Compound  Method  Coherence fraction κC/κL at 300 K (r2SCAN+U, BTE) [%]  r2SCAN+U BTE mode-averaged phonon linewidth normalized by frequency at 300 K [%]
orthorhombic Nb2CuO6  Boltzmann equation in r2SCAN+U  14.41  1.99